Computed values

ordered Sn0.1Si0.9 in R3m
functional: PBEsol
remark: doubtful
κL along the c axis at room temperature: 13.02 W/mK